Simulation summary

ordered Si0.375Ge0.625 (R3m) | GFN1-xTB (tight binding) | volume of the unit cell (hexagonal axes, 24 atoms) 560.2 Å³ | volume per atom 23.34 Å³
Ca5Pb3 (P63/mcm) | GGA-PBE | volume of the conventional unit cell (Z = 2) 538.6 Å³
Mg2Cd4TeSSe4 (C2/m) | PET-MAD-S 1.6 (machine-learned potential) | conventional cell volume (Z = 2) 543.1 Å³
GdCd3 (P63/mmc) | GGA-PBEsol | cell volume V (8 atoms) 182.8 Å³
ordered Sc0.6In0.4N (I4/mmm) | LDA | conventional cell volume 228.7 Å³ | number of atoms in the cell 20 | volume per atom 11.43 Å³
zinc-blende ZnS (F-43m) | GGA-PBE | cell volume V 161.7 Å³ | number of formula units Z 4
As5AlN3P3 (P3m1) | LDA (remark: doubtful: it relaxed to a cell whose proportions differ from the given one's by over 8%) | cell volume V 220.6 Å³ | number of formula units Z 1
SrAg (Pm-3m) | r²SCAN | unit cell volume (2 atoms) 59.20 Å³
ScCuSe2 (P-421m) | MACE-MPA-0 (machine-learned potential) | conventional cell volume (8 atoms) 163.3 Å³
SrAg2SeTe (P3m1) | r²SCAN | volume of the conventional unit cell (Z = 1) 135.7 Å³
Sc2Ru3Ir (R-3m) | SevenNet-l3i5 (machine-learned potential) | unit-cell volume (hexagonal axes) 299.2 Å³ | number of atoms in the cell 18 | volume per atom 16.62 Å³
V4InC2As (P-6m2) | r2SCAN+D3(BJ)-ATM | unit-cell volume (8 atoms) 99.19 Å³
Cs2NiFe(CN)6 (Fm-3m) | r2SCAN+rVV10 | unit cell volume (64 atoms) 1051 Å³ | volume per atom 16.42 Å³
HgMg5S3Se3 (P3m1) | r2SCAN+D3(BJ) | cell volume 294.4 Å³ | number of atoms in the cell 12
InAl2AsSb2 (Cm) | r²SCAN | volume of the conventional unit cell (12 atoms) 346.1 Å³
cubic SrSnO3 | LDA | cell volume (Z = 1) 66.03 Å³
Si2CN4 (Aea2) | PBE+D3(BJ) | unit-cell volume 367.5 Å³ | number of atoms in the cell 28
Pb3Nb2O8 (R-3m) | MS2 | volume of the unit cell (hexagonal axes) 625.9 Å³ | number of atoms in the cell 39 | volume per atom 16.05 Å³
Nb2Zr2CN3 (R-3m) | LAK | conventional cell volume (hexagonal axes) 286.6 Å³ | number of formula units Z 3 | volume per atom 11.94 Å³
Ca5Al2Si3O14 (C2/c) | r²SCAN | volume of the conventional unit cell 1000 Å³ | number of atoms in the cell 96
SeS2 (P-3m1) | r2SCAN+rVV10 | unit cell volume (Z = 1) 63.39 Å³
Bi2O2Te (I4/mmm) | r²SCAN | volume of the unit cell (Z = 2) 203.9 Å³ | volume per atom 20.39 Å³
KInGe2O6 (C2/c) | r²SCAN | cell volume (40 atoms) 536.8 Å³
PbInSnBr5 (C2/c) | r2SCAN+rVV10 | unit cell volume 1179 Å³ | number of atoms in the cell 32
Pd3Zn (Fm-3m) | SCAN+rVV10 | unit cell volume 229.8 Å³ | number of atoms in the cell 16 | volume per atom 14.36 Å³
CuInCl2 (I-4m2) | r²SCAN | volume of the unit cell (Z = 2) 187.5 Å³
NaFeO3 (R-3) | GGA-PBE | volume of the unit cell (hexagonal axes) 340.5 Å³ | number of formula units Z 6
Bi2O2Se (I4/mmm) | r2SCAN+D4 | volume of the conventional unit cell 183.9 Å³ | number of atoms in the cell 10
BaSrIn2O5 (Cm) | SevenNet-0 (machine-learned potential) | unit cell volume 611.6 Å³ | number of formula units Z 4
Fe2SeS2 (P21/c) | r2SCAN+rVV10 | unit cell volume (Z = 8) 711.2 Å³
ordered Fr2Se0.5S2.5 (Cm) | GGA-PBEsol | cell volume 698.8 Å³ | number of atoms in the cell 20
LaPbO (P4/nmm) | GGA-PBEsol | cell volume (Z = 2) 141.0 Å³